First-principles data

Task: estimate the r²SCAN result for the Si(001)/Ir2Si interface, with segregated Sr.
Answer: interfacial energy σ -0.21 J m-2

Task: estimate the r²SCAN result for CaSeO3 (Pnma).
Answer: high-frequency edge of the phonon DOS 821 1/cm, maximum longitudinal phonon frequency at the Gamma point 821 1/cm, first moment of the normalized phonon density of states 340 1/cm, Debye temp. (from avg. phonon frequency) 653 K, widest phononic band gap 173 1/cm and E_ZPE 63.3 meV per atom

Task: estimate the r²SCAN+rVV10 result for Zn(0001) on Sn-ended Ti2SnC(0001) (211 MAX structure).
Answer: W_sep 1.13 J m-2, work of adhesion (lesser of the work of separation and twice the metal surface energy) 1.13 J m-2, contact angle 17.3 deg and vertical distance across the interface 2.83 angstrom

Task: estimate the r²SCAN result for the yttrium titanium fluoride YTiF7 (P2_1/c).
Answer: minimum Ti–F interatomic distance 1.86 angstrom and minimum Y–F interatomic distance 2.16 angstrom

Task: estimate the r²SCAN+D3(BJ) result for HfSn4S4Se6 (P3m1).
Answer: formation energy from the elements -0.73 eV atom⁻¹

Task: estimate the HSE06 result for potassium phosphide (P6_3/mmc) (+3.6% (0001) biaxial strain).
Answer: calculated electronic band gap 0.71 eV

Q: What does r²SCAN with HSE06's shift give for amorphous Ge30As21Se49 (at.%) (remark: a learned potential made the glass)?
A: The refractive index at 1550 nm is 3.063.

Q: What does r²SCAN+rVV10 with HSE06 band edges give for calcium on the potassium site in C12H16CaK2N12O16 (C2/m) (in equilibrium with the competing phases the host would decompose into) (remark: further charges may be stable)?
A: The formation energy E_f of the defect with charge +1 for a Fermi level at the top of the valence band is -2.00 eV and the formation energy E_f of the defect with charge 0 for a Fermi level at the top of the valence band is 2.61 eV.

Q: What does r²SCAN give for the thallium scandium fluoride TlScF6 (R-3) (+2.4% uniaxial strain parallel to [0001])?
A: The calculated electronic band gap is 4.68 eV.

Task: estimate the TASK result for Zr substituting for Hf in Hf2Nb2TiC5 (R-3m) (16.7% Zr).
Answer: D(E) averaged from about 0.4 eV below to about 0.4 eV above EF 0.221 states/eV per atom

Q: What does r²SCAN give for PbF2 (Fm-3m)?
A: The me* is 0.75 m0.

Q: What does r²SCAN give for intermetallic PrRu2Al10 (Cmcm)?
A: The average partial charge on praseodymium by Bader partitioning is 1.34 e, the average partial charge on ruthenium by Bader partitioning is -5.02 e and the average partial charge on aluminum by Bader partitioning is 0.87 e.

Task: estimate the r²SCAN+rVV10 shifted to the HSE06 gap result for Rb2DyBiSe4 (P2/m).
Answer: refractive index at 589 nm approximately along c* 2.63, principal refractive index at 589 nm (5° from a) 2.96 and index of refraction along b at a wavelength of 589 nm 2.97

Task: estimate the r²SCAN result for the magnesium nickel nitride MgNi3N (Pm-3m).
Answer: R(450 nm) 47 %, R(550 nm) 36 %, R(633 nm) 42 % and R(650 nm) 43 %

Task: estimate the r²SCAN result for intermetallic Li2MgPb (Fm-3m).
Answer: Fermi-level DOS including spin-orbit effects 0.22 per eV per atom

Task: estimate the RPBE result for the (0001) surface of Pd7Ag6 (R-3m).
Answer: O adsorption energy (RPBE) 1.65 eV